Simulation summary

r2SCAN predicts that AgAuNb2Se4 (P-3m1) has a plasma frequency ω_p of 1.14 eV, a root-mean-square Fermi velocity of 2.82 ×10⁵ m/s, a bulk resistivity × electron mean free path of 114 ×10⁻¹⁶ Ω m², a minimum plasma energy ħω_p of 1.12 eV, an ω_p,max of 1.16 eV and a resistivity × MFP along the best axis of 100 ×10⁻¹⁶ Ω m².
r2SCAN predicts that tetragonal Sr₂AgAu₃Al₄ (P-4m2, No. 115) has a plasma frequency ω_p of 4.78 eV, a root-mean-square Fermi velocity of 6.56 ×10⁵ m/s, a bulk resistivity × electron mean free path of 14.5 ×10⁻¹⁶ Ω m², a minimum plasma energy ħω_p of 3.02 eV, an ω_p,max of 5.45 eV and a resistivity × MFP along the best axis of 11.1 ×10⁻¹⁶ Ω m².
r2SCAN gives trigonal Hf₃NbAl₂ (P-3m1, No. 164) a plasma frequency ω_p of 2.70 eV, a root-mean-square Fermi velocity of 2.48 ×10⁵ m/s, a bulk resistivity × electron mean free path of 18.4 ×10⁻¹⁶ Ω m², a minimum plasma energy ħω_p of 2.48 eV, an ω_p,max of 3.09 eV and a resistivity × MFP along the best axis of 15.3 ×10⁻¹⁶ Ω m².
r2SCAN predicts that Nb2Rh2Pd (C2/m) has a plasma frequency ω_p of 4.52 eV, a root-mean-square Fermi velocity of 3.88 ×10⁵ m/s, a bulk resistivity × electron mean free path of 10.1 ×10⁻¹⁶ Ω m², a minimum plasma energy ħω_p of 4.25 eV, an ω_p,max of 4.80 eV and a resistivity × MFP along the best axis of 8.91 ×10⁻¹⁶ Ω m².
r2SCAN gives orthorhombic HfIrAl₂ (Cmcm, No. 63) a plasma frequency ω_p of 4.22 eV, a root-mean-square Fermi velocity of 5.41 ×10⁵ m/s, a bulk resistivity × electron mean free path of 16.4 ×10⁻¹⁶ Ω m², a minimum plasma energy ħω_p of 3.01 eV, an ω_p,max of 5.38 eV and a resistivity × MFP along the best axis of 10.6 ×10⁻¹⁶ Ω m².
r2SCAN gives orthorhombic LaYCuSi₃ (Fmmm, No. 69) a plasma frequency ω_p of 2.91 eV, a root-mean-square Fermi velocity of 4.75 ×10⁵ m/s, a bulk resistivity × electron mean free path of 29.9 ×10⁻¹⁶ Ω m², a minimum plasma energy ħω_p of 2.68 eV, an ω_p,max of 3.19 eV and a resistivity × MFP along the best axis of 25.8 ×10⁻¹⁶ Ω m².
r2SCAN+rVV10 gives rhombohedral K₄Pu₃ZrS₈ (R-3m, No. 166) a plasma frequency ω_p of 0.76 eV, a root-mean-square Fermi velocity of 1.02 ×10⁵ m/s, a bulk resistivity × electron mean free path of 113 ×10⁻¹⁶ Ω m², a minimum plasma energy ħω_p of 0.48 eV, an ω_p,max of 0.87 eV and a resistivity × MFP along the best axis of 86.0 ×10⁻¹⁶ Ω m².
r2SCAN gives Ti3MnFe4 (P4/mmm) a plasma frequency ω_p of 3.85 eV, a root-mean-square Fermi velocity of 3.59 ×10⁵ m/s, a bulk resistivity × electron mean free path of 14.1 ×10⁻¹⁶ Ω m², a minimum plasma energy ħω_p of 3.10 eV, an ω_p,max of 4.18 eV and a resistivity × MFP along the best axis of 12.4 ×10⁻¹⁶ Ω m².
r2SCAN predicts that tetragonal Zr₂MnIr₃Si₄ (P-4m2, No. 115) has a plasma frequency ω_p of 3.05 eV, a root-mean-square Fermi velocity of 3.94 ×10⁵ m/s, a bulk resistivity × electron mean free path of 22.2 ×10⁻¹⁶ Ω m², a minimum plasma energy ħω_p of 2.31 eV, an ω_p,max of 3.36 eV and a resistivity × MFP along the best axis of 18.9 ×10⁻¹⁶ Ω m².
r2SCAN gives trigonal Ba₂Au₆Ge (P-3m1, No. 164) a plasma frequency ω_p of 4.25 eV, a root-mean-square Fermi velocity of 7.46 ×10⁵ m/s, a bulk resistivity × electron mean free path of 21.7 ×10⁻¹⁶ Ω m², a minimum plasma energy ħω_p of 3.85 eV, an ω_p,max of 4.43 eV and a resistivity × MFP along the best axis of 20.6 ×10⁻¹⁶ Ω m².
r2SCAN predicts that TiTa3Ga2C2 (P3m1) has a plasma frequency ω_p of 4.00 eV, a root-mean-square Fermi velocity of 4.89 ×10⁵ m/s, a bulk resistivity × electron mean free path of 16.3 ×10⁻¹⁶ Ω m², a minimum plasma energy ħω_p of 2.75 eV, an ω_p,max of 4.50 eV and a resistivity × MFP along the best axis of 13.4 ×10⁻¹⁶ Ω m².
r2SCAN predicts that Y2GaSn2 (C2/m) has a plasma frequency ω_p of 2.31 eV, a root-mean-square Fermi velocity of 3.99 ×10⁵ m/s, a bulk resistivity × electron mean free path of 40.2 ×10⁻¹⁶ Ω m², a minimum plasma energy ħω_p of 1.76 eV, an ω_p,max of 2.81 eV and a resistivity × MFP along the best axis of 27.3 ×10⁻¹⁶ Ω m².
r2SCAN predicts that monoclinic BaLa₃Au₄ (Pm, No. 6) has a plasma frequency ω_p of 2.72 eV, a root-mean-square Fermi velocity of 2.91 ×10⁵ m/s, a bulk resistivity × electron mean free path of 21.3 ×10⁻¹⁶ Ω m², a minimum plasma energy ħω_p of 2.57 eV, an ω_p,max of 2.93 eV and a resistivity × MFP along the best axis of 19.0 ×10⁻¹⁶ Ω m².
r2SCAN predicts that GaGe2Si (I-42d) has a plasma frequency ω_p of 4.69 eV, a root-mean-square Fermi velocity of 6.06 ×10⁵ m/s, a bulk resistivity × electron mean free path of 15.7 ×10⁻¹⁶ Ω m², a minimum plasma energy ħω_p of 4.54 eV, an ω_p,max of 4.99 eV and a resistivity × MFP along the best axis of 14.5 ×10⁻¹⁶ Ω m².
r2SCAN gives YRh2 (Fd-3m) a plasma frequency ω_p of 3.66 eV, a root-mean-square Fermi velocity of 4.43 ×10⁵ m/s and a bulk resistivity × electron mean free path of 16.6 ×10⁻¹⁶ Ω m².
r2SCAN predicts that La3Mn4Sn4 (Immm) has a plasma frequency ω_p of 1.54 eV, a root-mean-square Fermi velocity of 2.07 ×10⁵ m/s, a bulk resistivity × electron mean free path of 46.0 ×10⁻¹⁶ Ω m², a minimum plasma energy ħω_p of 1.40 eV, an ω_p,max of 1.72 eV and a resistivity × MFP along the best axis of 37.2 ×10⁻¹⁶ Ω m².
r2SCAN gives hexagonal Mn₄CuGaC₂ (P-6m2, No. 187) a plasma frequency ω_p of 1.73 eV, a root-mean-square Fermi velocity of 2.41 ×10⁵ m/s, a bulk resistivity × electron mean free path of 42.4 ×10⁻¹⁶ Ω m², a minimum plasma energy ħω_p of 1.20 eV, an ω_p,max of 1.94 eV and a resistivity × MFP along the best axis of 32.3 ×10⁻¹⁶ Ω m².
r2SCAN predicts that trigonal Ir₂Cu (P-3m1, No. 164) has a plasma frequency ω_p of 7.47 eV, a root-mean-square Fermi velocity of 6.53 ×10⁵ m/s, a bulk resistivity × electron mean free path of 6.02 ×10⁻¹⁶ Ω m², a minimum plasma energy ħω_p of 7.05 eV, an ω_p,max of 7.67 eV and a resistivity × MFP along the best axis of 5.80 ×10⁻¹⁶ Ω m².
r2SCAN gives tetragonal MnAu₆Ge (I4/mmm, No. 139) a plasma frequency ω_p of 5.80 eV, a root-mean-square Fermi velocity of 8.75 ×10⁵ m/s, a bulk resistivity × electron mean free path of 13.6 ×10⁻¹⁶ Ω m², a minimum plasma energy ħω_p of 5.05 eV, an ω_p,max of 6.15 eV and a resistivity × MFP along the best axis of 12.4 ×10⁻¹⁶ Ω m².
r2SCAN gives monoclinic BaAu₂Ga₅ (C2/m, No. 12) a plasma frequency ω_p of 4.64 eV, a root-mean-square Fermi velocity of 7.78 ×10⁵ m/s, a bulk resistivity × electron mean free path of 18.5 ×10⁻¹⁶ Ω m², a minimum plasma energy ħω_p of 4.23 eV, an ω_p,max of 5.01 eV and a resistivity × MFP along the best axis of 16.4 ×10⁻¹⁶ Ω m².
r2SCAN gives tetragonal RuRh₂Au (P4/mmm, No. 123) a plasma frequency ω_p of 6.50 eV, a root-mean-square Fermi velocity of 5.24 ×10⁵ m/s, a bulk resistivity × electron mean free path of 6.42 ×10⁻¹⁶ Ω m², a minimum plasma energy ħω_p of 5.59 eV, an ω_p,max of 6.91 eV and a resistivity × MFP along the best axis of 5.57 ×10⁻¹⁶ Ω m².
r2SCAN gives tetragonal Sc₂IrSn (P4/mmm, No. 123) a plasma frequency ω_p of 3.94 eV, a root-mean-square Fermi velocity of 4.52 ×10⁵ m/s, a bulk resistivity × electron mean free path of 15.8 ×10⁻¹⁶ Ω m², a minimum plasma energy ħω_p of 3.58 eV, an ω_p,max of 4.58 eV and a resistivity × MFP along the best axis of 12.2 ×10⁻¹⁶ Ω m².
r2SCAN gives orthorhombic MgCuAl (Amm2, No. 38) a plasma frequency ω_p of 4.20 eV, a root-mean-square Fermi velocity of 6.49 ×10⁵ m/s, a bulk resistivity × electron mean free path of 19.4 ×10⁻¹⁶ Ω m², a minimum plasma energy ħω_p of 4.04 eV, an ω_p,max of 4.36 eV and a resistivity × MFP along the best axis of 18.9 ×10⁻¹⁶ Ω m².
r2SCAN predicts that rhombohedral Ag₂BiTeO₆ (R-3, No. 148) has a plasma frequency ω_p of 1.35 eV, a root-mean-square Fermi velocity of 1.47 ×10⁵ m/s, a bulk resistivity × electron mean free path of 42.5 ×10⁻¹⁶ Ω m², a minimum plasma energy ħω_p of 1.04 eV, an ω_p,max of 1.48 eV and a resistivity × MFP along the best axis of 36.5 ×10⁻¹⁶ Ω m².